First-principles data

* Y2ZrP3 (I4/mmm): HSE06 average DOS within approximately ±0.2 eV of the Fermi level 0.228 states/eV per atom, G_VRH 75.08 GPa, modulus of elasticity (Hill average) 182.7 GPa, single-crystal elastic constant C11 200.0 GPa, single-crystal elastic constant C12 90.48 GPa, single-crystal elastic constant C13 30.93 GPa
* rhombohedral AlSiS (R-3m), +0.75% biaxial strain in the (0001) plane: MACE-MPA-0+D3(BJ) (machine-learned potential) energy relative to the unstrained structure 0.838 meV per atom, average in-plane normal stress (+ tensile, − compressive) 0.875 GPa
* tetragonal intermetallic Ta4Ir (I4/m): MGGAC average DOS within approximately ±0.2 eV of the Fermi level 0.551 states/eV per atom
* tetragonal strontium rhodium tin antimonide (Sr2Rh4Sn3Sb) (P-4m2): r2SCAN absorptive part of the interband relative permittivity at 0.5 eV 67, absorptive part of the interband relative permittivity at 0.75 eV 47, absorptive part of the interband relative permittivity at 1 eV 37, absorptive part of the interband relative permittivity at 1.25 eV 34, absorptive part of the interband relative permittivity at 1.5 eV 22, absorptive part of the interband relative permittivity at 2 eV 11
* rhombohedral lithium cadmium tin bromide (Li2CdSnBr6) (R3), Sn-119 Moessbauer spectrometry: r²SCAN+rVV10 chemical isomer shift of tin relative to SnO2 or CaSnO3 4.24 mm/s, electric quadrupole splitting at the tin nucleus -0.11 mm/s, principal component of the electric field gradient at the tin site 1.39 ×10²¹ V/m², Sn quadrupolar asymmetry parameter η_Q 0.00
* orthorhombic SmCsSiS4 (P2_12_12_1), Cs_Sm center: r²SCAN+rVV10 with HSE06 band edges number of unpaired spins in the -1 charge state (4f electrons not counted) 1, number of unpaired spins in the -2 charge state (4f electrons not counted) 0.00
* monoclinic AuGeAs (C2): HSE06 with spin–orbit coupling thermopower S (undoped, best-conducting direction, 300 K) 190 μV K⁻¹, thermopower S (undoped, best-conducting direction, 600 K) 162 μV K⁻¹, thermopower S (undoped, best-conducting direction, 900 K) 123 μV K⁻¹, Seebeck coefficient S of the undoped material at room temperature along the axis of second-highest conductivity -526 μV K⁻¹, Seebeck coefficient S of the undoped material at 600 K along the axis of second-highest conductivity -222 μV K⁻¹, Seebeck coefficient S of the undoped material at 900 K along the axis of second-highest conductivity -87 μV K⁻¹
* MgCoMnO4 (P2/m): r²SCAN+U conduction-band density-of-states effective mass 10 mₑ, effective density of states in the conduction band at room temperature 8.3e+20 cm⁻³, E(next same-spin CB) − E(lowest CB) 0.41 eV, hole effective mass 10 mₑ, m*_DOS,h 22 mₑ, effective DOS N_v (T = 300 K) 2.7e+21 cm⁻³